With DFT (PBEsol), we obtain for trigonal HfMoCN (space group P3m1, trigonal) a volume of the unit cell (4 atoms) of 42.86 Å³ and a volume per atom of 10.71 Å³. Calculations on braggite PdPt3S4 with hybrid DFT (HSE06) yield a cell volume of 272.2 Å³ and a number of atoms in the cell of 16. Calculations on CaMg14ZnO16 (space group P4/mmm) with DFT (r2SCAN) yield a unit-cell volume of 308.8 Å³ and a number of atoms in the cell of 32. With DFT (PBEsol), we obtain for tetragonal Hf5MoCo4 (space group P4/mmm, tetragonal) a unit-cell volume of 156.3 Å³ and a number of formula units Z of 1. Calculations on orthorhombic Y4BS3 (space group Cmmm, orthorhombic) with r2SCAN-L yield a cell volume V of 331.9 Å³, a number of formula units Z of 2 and a volume per atom of 20.74 Å³. Calculations on rhombohedral BaPbZr2O6 (space group R3, rhombohedral) with DFT (r2SCAN) yield a unit cell volume (hexagonal axes, Z = 3) of 487.4 Å³. Calculations on rhombohedral Mg3HgO4 (space group R-3m, rhombohedral) with MACE-MPA-0 (machine-learned potential) yield a unit cell volume (hexagonal axes) of 261.1 Å³ and a number of atoms in the cell of 24. Calculations on GaP (space group P63/mmc) with MS-B86bl yield a volume of the unit cell of 67.21 Å³, a number of atoms in the cell of 4 and a volume per atom of 16.80 Å³. With DFT (PBEsol), we obtain for tetragonal SrSnSe2 (space group P4/mmm, tetragonal) a cell volume (4 atoms) of 112.5 Å³. Calculations on elpasolite Cs2NaCeF6 with r2SCAN+U yield a volume of the unit cell (40 atoms) of 780.0 Å³. Calculations on orthorhombic ZnAsS (space group Pnma, orthorhombic) with DFT (r2SCAN) yield a cell volume V (Z = 4) of 271.5 Å³ and a volume per atom of 22.62 Å³. With DFT (r2SCAN), we obtain for triclinic ZnInGaSe3Te (space group P1, triclinic) a cell volume V (Z = 1) of 194.4 Å³.